Simulation summary

Crystal	Symmetry	System	Functional	Result
tetragonal Fe2CrCSn	P4/mmm, #123	-	PBEsol+DMFT	largest local d moment surviving at long times in the paramagnet 1.215 μB; maximum short-time (τ = 0) d-shell moment 2.275 μB; QP mass enhancement 3.090
trigonal SrRu2O6	P-31m, #162	substitutional iron on the ruthenium site, on 1 of 6 sublattice sites	PBEsol+DMFT	largest local d moment surviving at long times in the paramagnet 2.881 μB; maximum short-time (τ = 0) d-shell moment 3.127 μB
tetragonal ZrVCu2Ga4	P4mm, #99	-	PBEsol+DMFT	largest local d moment surviving at long times in the paramagnet 0.641 μB; maximum short-time (τ = 0) d-shell moment 2.066 μB; QP mass enhancement 1.296
NiCuC4N4	-	neutral C vacancy in a sheet, 20-atom cell	PBEsol+DMFT	largest local d moment surviving at long times in the paramagnet 0.604 μB; maximum short-time (τ = 0) d-shell moment 0.812 μB